{"formula": "InTi3Te6", "sg": "P21/m, no. 11", "xc": "r2SCAN+rVV10", "5s-projected local density of states at the Fermi level per eV per indium atom": 0.031, "5p-projected local density of states at the Fermi level per eV per indium atom": 0.10, "3d-projected local density of states at the Fermi level per eV per titanium atom": 0.96, "5s-projected local density of states at the Fermi level per eV per tellurium atom": 0.005, "5p-projected local density of states at the Fermi level per eV per tellurium atom": 0.12}
{"formula": "MoCr2", "sg": "Cmcm, no. 63", "xc": "DFT (r2SCAN)", "4d-projected local density of states at the Fermi level per eV per molybdenum atom": 0.25, "3d-projected local density of states at the Fermi level per eV per chromium atom": 0.21}
{"formula": "AuSn", "sg": "Cmcm, no. 63", "xc": "DFT (r2SCAN)", "5d-projected local density of states at the Fermi level per eV per gold atom": 0.11, "5s-projected local density of states at the Fermi level per eV per tin atom": 0.12, "5p-projected local density of states at the Fermi level per eV per tin atom": 0.50}
{"formula": "Y4Ir3Ag", "sg": "R-3m", "xc": "DFT (r2SCAN)", "4d-projected local density of states at the Fermi level per eV per yttrium atom": 0.42, "5d-projected local density of states at the Fermi level per eV per iridium atom": 0.32, "4d-projected local density of states at the Fermi level per eV per silver atom": 0.072}
{"formula": "Ca4Ag3Ga", "sg": "Pmm2", "xc": "DFT (r2SCAN)", "3d-projected local density of states at the Fermi level per eV per calcium atom": 0.54, "4d-projected local density of states at the Fermi level per eV per silver atom": 0.032, "4s-projected local density of states at the Fermi level per eV per gallium atom": 0.024, "4p-projected local density of states at the Fermi level per eV per gallium atom": 1.21}
{"formula": "TaFeB3", "sg": "Cmcm, no. 63", "xc": "DFT (r2SCAN)", "5d-projected local density of states at the Fermi level per eV per tantalum atom": 0.37, "3d-projected local density of states at the Fermi level per eV per iron atom": 0.83, "2p-projected local density of states at the Fermi level per eV per boron atom": 0.062}
{"formula": "Ca2PdCu4Ge3", "sg": "P-4m2, no. 115", "xc": "DFT (r2SCAN)", "3d-projected local density of states at the Fermi level per eV per calcium atom": 0.29, "4d-projected local density of states at the Fermi level per eV per palladium atom": 0.29, "3d-projected local density of states at the Fermi level per eV per copper atom": 0.14, "4s-projected local density of states at the Fermi level per eV per germanium atom": 0.034, "4p-projected local density of states at the Fermi level per eV per germanium atom": 0.60}
{"formula": "VMoPd4", "sg": "P4/mmm, no. 123", "xc": "DFT (r2SCAN)", "3d-projected local density of states at the Fermi level per eV per vanadium atom": 1.01, "4d-projected local density of states at the Fermi level per eV per molybdenum atom": 1.00, "4d-projected local density of states at the Fermi level per eV per palladium atom": 0.36}